Compound & Symmetry & Method & Result \\
\hline
monoclinic LaRuGa2 & P21/m & r²SCAN & E_hull 27 meV atom⁻¹; cohesive energy 4.59 eV atom⁻¹; DOS at E_F 0.40 per eV per atom; band-structure Sommerfeld coefficient γ_band 3.72 mJ/(mol K²); D_calc 8.09 g/cm3 \\
Ni7GaB2 & I4/mmm & r²SCAN & E_hull 62 meV atom⁻¹; cohesive energy 5.03 eV atom⁻¹; DOS at E_F 0.56 per eV per atom; band-structure Sommerfeld coefficient γ_band 13.2 mJ/(mol K²); D_calc 8.35 g/cm3 \\
tetragonal BaRhCuSb2 & P4/nmm & r²SCAN & E_hull 93 meV atom⁻¹; cohesive energy 3.91 eV atom⁻¹; DOS at E_F 0.59 per eV per atom; band-structure Sommerfeld coefficient γ_band 6.90 mJ/(mol K²); D_calc 7.72 g/cm3; formation energy with SOC -0.619 eV atom⁻¹ \\
NbPt3Al2 & P4/mmm & r²SCAN & E_hull 70 meV atom⁻¹; cohesive energy 6.02 eV atom⁻¹; DOS at E_F 0.46 per eV per atom; band-structure Sommerfeld coefficient γ_band 6.48 mJ/(mol K²); D_calc 13.58 g/cm3; formation energy with SOC -0.884 eV atom⁻¹ \\
tetragonal CuAu6Zn2 & P42/mnm & r²SCAN & E_hull 2 meV atom⁻¹; cohesive energy 3.18 eV atom⁻¹; DOS at E_F 0.27 per eV per atom; band-structure Sommerfeld coefficient γ_band 5.67 mJ/(mol K²); D_calc 15.85 g/cm3; formation energy with SOC -0.144 eV atom⁻¹ \\
monoclinic Sc8NiCu2 & C2/m & r²SCAN & E_hull 19 meV atom⁻¹; cohesive energy 4.25 eV atom⁻¹; DOS at E_F 0.57 per eV per atom; band-structure Sommerfeld coefficient γ_band 14.6 mJ/(mol K²); D_calc 4.10 g/cm3 \\
MgW4O12 & P1 & r2SCAN+U & E_hull 97 meV atom⁻¹; DOS at E_F 0.09 per eV per atom; band-structure Sommerfeld coefficient γ_band 3.7 mJ/(mol K²); D_calc 7.48 g/cm3 \\
hexagonal LaCuP & P-6m2 & r²SCAN & E_hull 101 meV atom⁻¹; cohesive energy 4.85 eV atom⁻¹; DOS at E_F 0.66 per eV per atom; band-structure Sommerfeld coefficient γ_band 4.65 mJ/(mol K²); D_calc 6.43 g/cm3 \\
trigonal Rb3AgZn2F9 & P-3m1 & r²SCAN & E_hull 18 meV atom⁻¹; cohesive energy 3.61 eV atom⁻¹; DOS at E_F 0.17 per eV per atom; band-structure Sommerfeld coefficient γ_band 6.0 mJ/(mol K²); D_calc 5.01 g/cm3 \\
Pd8InSi2 & C2/m & r²SCAN & E_hull 53 meV atom⁻¹; cohesive energy 4.61 eV atom⁻¹; DOS at E_F 0.36 per eV per atom; band-structure Sommerfeld coefficient γ_band 9.3 mJ/(mol K²); D_calc 10.01 g/cm3 \\
monoclinic FePd2Se6 & C2/m & r2SCAN+rVV10 & E_hull 67 meV atom⁻¹; cohesive energy 3.60 eV atom⁻¹; DOS at E_F 0.27 per eV per atom; band-structure Sommerfeld coefficient γ_band 5.76 mJ/(mol K²); D_calc 6.43 g/cm3 \\
tetragonal Sr2AgZn4Al3 & P-4m2 & r²SCAN & E_hull 58 meV atom⁻¹; cohesive energy 2.57 eV atom⁻¹; DOS at E_F 0.44 per eV per atom; band-structure Sommerfeld coefficient γ_band 10.4 mJ/(mol K²); D_calc 4.94 g/cm3 \\
tetragonal EuRu2Si2 & I4/mmm & r²SCAN & E_hull 0.0 meV atom⁻¹; cohesive energy 5.64 eV atom⁻¹; DOS at E_F 0.66 per eV per atom; band-structure Sommerfeld coefficient γ_band 7.80 mJ/(mol K²); D_calc 7.84 g/cm3 \\
LaNiAg2 & Cmcm & r²SCAN & E_hull 55 meV atom⁻¹; cohesive energy 3.79 eV atom⁻¹; DOS at E_F 0.49 per eV per atom; band-structure Sommerfeld coefficient γ_band 4.60 mJ/(mol K²); D_calc 8.58 g/cm3 \\
monoclinic Ba3AgGa & C2/m & r²SCAN & E_hull 46 meV atom⁻¹; cohesive energy 2.63 eV atom⁻¹; DOS at E_F 0.79 per eV per atom; band-structure Sommerfeld coefficient γ_band 9.35 mJ/(mol K²); D_calc 4.48 g/cm3 \\
CsGa2Bi2 & I4/mmm & r2SCAN+rVV10 & E_hull 0.0 meV atom⁻¹; cohesive energy 2.66 eV atom⁻¹; DOS at E_F 0.13 per eV per atom; band-structure Sommerfeld coefficient γ_band 1.55 mJ/(mol K²); D_calc 6.72 g/cm3; formation energy with SOC -0.248 eV atom⁻¹ \\